Computed values

Within DFT (r2SCAN), CrNiSi (space group Pnma) is found to have a resistivity times mean free path along worst axis of 63.3 ×10⁻¹⁶ Ω m².
Within vdW-DF3-opt2, NbW (space group Cmmm) is found to have a volume of 17 Å³/atom.
Within r2SCAN+rVV10, orthorhombic TiGe2(111)/orthorhombic K2Se3(110) (remark: this method failed a lab check: work of separation) is found to have a work of separation of 0.67 J/m².
Within r2SCAN with HSE06's shift, melt-quenched amorphous Hf0.66Zr0.34O0.82N0.79 (remark: a learned potential made the glass) is found to have a calculated Tauc gap of 3.160 eV and a refractive index at 633 nm of 2.524.
Within DFT (r2SCAN), Ta2TiNi3Al18 (space group C2) is found to have a density of states within about 0.4 eV of the Fermi level of 0.344 states/eV per atom and an energy of mixing from TiNiAl6 and TaNiAl6 in the C2 structure of 1.115 meV/atom.
Within r2SCAN with HSE06 band edges, a cadmium substitutional on copper (Cd_Cu) in copper thiophosphate (Cu3PS4) (space group Pmn21) (site 2a at 0 0.15 0, in the growth that favours it most) is found to have a formation energy with Fermi level at valence band top (charge +1) of 0.12 eV.
Rb2BeSe2 (space group Ibam) was studied in r2SCAN+rVV10, where its energy above hull equals 0.0 meV/atom, its cohesive energy equals 3.42 eV/atom and its density equals 3.89 g/cm³.
Within PBE0, ordered Hg0.2Zn0.8Te (space group R3m) is found to have a calculated smallest direct gap of 1.917 eV.
Within DFT (r2SCAN), Cu2HgSiTe2S2 (space group C2) (at 300 K) is found to have a lattice thermal conductivity within one 100 nm grain (a) of 0.69 W/(m K), a lattice thermal conductivity within one 100 nm grain (b) of 0.86 W/(m K) and a lattice thermal conductivity within one 100 nm grain (c) of 0.84 W/(m K).
Within DFT (PBEsol), CdBe3Te4 (space group Pmm2) is found to have a bulk modulus of 54 GPa.
Within DFT (r2SCAN), KNpO3 (space group Pnma) is found to have a net magnetic moment of 0.4 μB/atom.
Within DFT (r2SCAN), L12 Pt3Al is found to have a nearest neighbours (Pt–Al) of 2.75 Å and a nearest neighbours (Pt–Pt) of 2.75 Å.